Simulation summary

[r²SCAN] Sr2BiSbO6 [C2/m]: ΔE_hull = 18 meV atom⁻¹, cohesive energy per atom = 4.77 eV atom⁻¹, crystallographic density D_x = 6.77 g/cc, DFT+SOC formation energy = -2.169 eV atom⁻¹
[r²SCAN] podlesnoite (BaCa2C2O6F2): ΔE_hull = 0.0 meV atom⁻¹, cohesive energy per atom = 5.96 eV atom⁻¹, crystallographic density D_x = 3.63 g/cc; vs experiment: density = 3.6 g/cm³ (podlesnoite, calculated from X-ray cell)
[r²SCAN] Hg6TiP4Cl7 [Pa-3]: ΔE_hull = 0.0 meV atom⁻¹, cohesive energy per atom = 2.48 eV atom⁻¹, crystallographic density D_x = 6.46 g/cc, DFT+SOC formation energy = -0.816 eV atom⁻¹
[r²SCAN] V2LuK3O8 [P2_1/m]: ΔE_hull = 0.0 meV atom⁻¹, cohesive energy per atom = 5.58 eV atom⁻¹, crystallographic density D_x = 3.91 g/cc
[r²SCAN+rVV10] K2RuONBr5 [Pnma]: ΔE_hull = 7 meV atom⁻¹, cohesive energy per atom = 3.45 eV atom⁻¹, crystallographic density D_x = 3.82 g/cc
[r²SCAN] hexagonal dysprosium hydroxide [P6_3/m] (remark: 4f levels left out): ΔE_hull = 0.0 meV atom⁻¹, crystallographic density D_x = 5.94 g/cc; vs experiment: density = 5780 kg/m³ (hexagonal)
[r²SCAN+rVV10] VKCsS3 [C2/m]: ΔE_hull = 3 meV atom⁻¹, cohesive energy per atom = 4.05 eV atom⁻¹, crystallographic density D_x = 2.97 g/cc
[r²SCAN] CuSiO3·H2O dioptase: ΔE_hull = 22 meV atom⁻¹, cohesive energy per atom = 4.77 eV atom⁻¹, crystallographic density D_x = 3.30 g/cc; vs experiment: density = 3.3 g/cm³ (dioptase, specific gravity)
[r²SCAN] vanadium antimonate [Pnna]: ΔE_hull = 22 meV atom⁻¹, cohesive energy per atom = 5.15 eV atom⁻¹, crystallographic density D_x = 5.24 g/cc, DFT+SOC formation energy = -2.049 eV atom⁻¹; vs experiment: VSbO4 (P42/mnm): density = 5980 kg/m³
[r²SCAN+rVV10] C14H13BrN2OS [P-1]: ΔE_hull = 212 meV atom⁻¹, cohesive energy per atom = 4.95 eV atom⁻¹, crystallographic density D_x = 1.66 g/cc
[r²SCAN] Al2Nd4O9 [P2_1/c] (remark: 4f levels left out): ΔE_hull = 23 meV atom⁻¹, crystallographic density D_x = 5.68 g/cc
[r²SCAN+U] Ca3Mg2V3O12 [I41/acd]: ΔE_hull = 0.0 meV atom⁻¹, crystallographic density D_x = 3.56 g/cc
[r²SCAN+U] V9O22 [P2_1/m]: ΔE_hull = 32 meV atom⁻¹, crystallographic density D_x = 3.54 g/cc
[r²SCAN+rVV10] AuYBaTe3 [Pnma]: ΔE_hull = 0.0 meV atom⁻¹, cohesive energy per atom = 4.44 eV atom⁻¹, crystallographic density D_x = 7.05 g/cc, DFT+SOC formation energy = -1.444 eV atom⁻¹
[r²SCAN+rVV10] Hg3SbBr3 [Pm]: ΔE_hull = 78 meV atom⁻¹, cohesive energy per atom = 1.71 eV atom⁻¹, crystallographic density D_x = 6.80 g/cc, DFT+SOC formation energy = -0.353 eV atom⁻¹
[r²SCAN+U] AlFeF5 [Immm]: ΔE_hull = 16 meV atom⁻¹, crystallographic density D_x = 3.57 g/cc